When Si2CSn [Fmm2, orthorhombic] ((001) in-plane biaxial strain of +1.2%) is calculated with DFT-PBEsol, the calculated band gap E_g is 0.00 eV.
When SrN [C2/m, monoclinic] is calculated with DFT-HSE06, the calculated band gap E_g is 0.97 eV.